compound	symmetry	functional	remark	result
Co2GeS4	I-42m, No. 121	r²SCAN	-	cell volume 282.2 Å³; number of formula units Z 2; volume per atom 20.16 Å³
T′-phase La2CuO4	-	r²SCAN+rVV10	-	unit cell volume (14 atoms) 198.9 Å³
ReMnGe2	P2_1, No. 4	r²SCAN	-	cell volume 232.6 Å³; number of formula units Z 4
CsCl-type YMg	-	GGA-PBEsol	-	volume of the unit cell 53.04 Å³; number of atoms in the cell 2
La2Au3Ga2	Cmcm, No. 63	r²SCAN	-	unit-cell volume 636.4 Å³; number of atoms in the cell 28
GaSc2N3	P3m1, No. 156	GGA-PBE	-	cell volume V 162.7 Å³; number of formula units Z 2; volume per atom 13.55 Å³
ZnGaAlTe4	I-4, No. 82	r²SCAN+rVV10	-	cell volume V (14 atoms) 423.1 Å³
ScAlGe	C2/m, No. 12	PET-OMAD-S (machine-learned potential)	-	unit cell volume (12 atoms) 212.2 Å³; volume per atom 17.68 Å³
Cu3PSe4	P-43m, No. 215	r²SCAN+SOC	-	unit-cell volume (8 atoms) 164.1 Å³; volume per atom 20.51 Å³
Zr6PtAl2	P-62m	r²SCAN	-	unit-cell volume 189.2 Å³; number of formula units Z 1
HgGeO3	R32, No. 155	SevenNet-l3i5 (machine-learned potential)	-	unit-cell volume (hexagonal axes) 367.4 Å³; number of atoms in the cell 30; volume per atom 12.25 Å³
Sr3Ga3N5	P-1, No. 2	r²SCAN	-	cell volume V (22 atoms) 337.0 Å³
CaCu5-type LaCo5	-	CHGNet 0.3.0 (machine-learned potential)	-	unit cell volume 87.02 Å³; number of atoms in the cell 6
K2NaUCl6	Fm-3m, No. 225	r²SCAN	-	cell volume V (Z = 4) 1258 Å³
MgZnSSe	P3m1, No. 156	GGA-PBEsol	-	cell volume V 89.62 Å³; number of formula units Z 1
InI	Cmcm	GGA-PBE	-	conventional cell volume 313.4 Å³; number of formula units Z 4; volume per atom 39.17 Å³
TiSn2GeO8	P-1, No. 2	LDA+U	-	volume of the unit cell 131.5 Å³; number of atoms in the cell 12
NiW2O7	Cc	r²SCAN+U+rVV10	-	unit-cell volume (Z = 4) 441.6 Å³
BaSrHf2O6	Imm2, No. 44	GGA-PBEsol	-	cell volume 277.2 Å³; number of atoms in the cell 20; volume per atom 13.86 Å³
NiVO4	C2/m, No. 12	GGA-PBEsol	doubtful	cell volume (24 atoms) 256.8 Å³
wurtzite CdS	P63mc	GGA-PBEsol	-	unit-cell volume 98.55 Å³; number of atoms in the cell 4; volume per atom 24.64 Å³
minium (Pb3O4)	-	r²SCAN	-	unit cell volume 527.2 Å³; number of formula units Z 4
CsBi2CuS4	Cmc21	GGA-PBE	-	unit cell volume (32 atoms) 883.2 Å³
CaGaSiH	P3m1, No. 156	PET-OMat-S (machine-learned potential)	-	unit cell volume 68.88 Å³; number of atoms in the cell 4
double perovskite Ba2ScTaO6	-	GGA-PBEsol	-	unit cell volume 549.5 Å³; number of formula units Z 4
K2Cu2Ni3AlO12	C2/m	r²SCAN	-	conventional cell volume 526.8 Å³; number of formula units Z 2; volume per atom 13.17 Å³
SrIn2P2	P6_3/mmc, No. 194	r²SCAN+rVV10	-	volume of the conventional unit cell 260.6 Å³; number of atoms in the cell 10; volume per atom 26.06 Å³
Sc2RhGa	P4/mmm, No. 123	r²SCAN	-	unit cell volume 70.64 Å³; number of formula units Z 1; volume per atom 17.66 Å³
CoBi2O6	P-31m, No. 162	SevenNet-l3i5 (machine-learned potential)	-	cell volume 120.4 Å³; number of atoms in the cell 9
CsLiS	P4/nmm	r²SCAN+D3(BJ)	-	cell volume 153.0 Å³; number of atoms in the cell 6
La3Cu2Ag	P4/mmm, No. 123	r²SCAN	-	unit cell volume (6 atoms) 152.4 Å³; volume per atom 25.40 Å³
LaAlGa2	P-3m1, No. 164	GGA-PBEsol	-	volume of the unit cell (8 atoms) 180.8 Å³; volume per atom 22.60 Å³